Computed values

Crystal & Symmetry & Theory & Result \\
\hline
hexagonal Gd2FeNi & #194 & r2SCAN & unit cell volume (8 atoms) 189.0 Å³; volume per atom 23.62 Å³ \\
monoclinic RhCu4Al5 & #12 & MACE-MPA-0 (machine-learned potential) & unit cell volume (Z = 2) 284.4 Å³ \\